Simulation summary

BeZn4STe4 (space group I-4, no. 82) was studied in r2SCAN+D3(BJ), where its unit cell volume equals 497.5 Å³, its number of atoms in the cell equals 20 and its volume per atom equals 24.87 Å³. B3AlN2As2 (space group Cm, no. 8) was studied in BLYP, where its cell volume V (16 atoms) equals 185.6 Å³. AsN (arsenic mononitride) (space group Cmc2_1, no. 36) was studied in LDA, where its unit cell volume equals 108.9 Å³ and its number of formula units Z equals 4. Within r2SCAN+rVV10, In2GeSe2 (space group P2_1/m, no. 11) is found to have a conventional cell volume of 293.3 Å³ and a number of atoms in the cell of 10. Within BEEF-vdW, Ta2ZrMoC4 (space group Pmmm) is found to have a volume of the unit cell (Z = 1) of 91.35 Å³. SrPbTeO6 (space group P312, no. 149) was studied in MACE-MPA-0 (machine-learned potential), where its unit cell volume equals 144.2 Å³, its number of atoms in the cell equals 9 and its volume per atom equals 16.03 Å³. Within rMS-RPBEl, ordered Hf0.5Zr0.5TiAs (space group I4mm, no. 107) is found to have a volume of the conventional unit cell of 209.8 Å³ and a number of atoms in the cell of 12. CaMn8O16 (space group Pc, no. 7) was studied in r2SCAN+U, where its unit cell volume equals 541.5 Å³ and its number of atoms in the cell equals 50.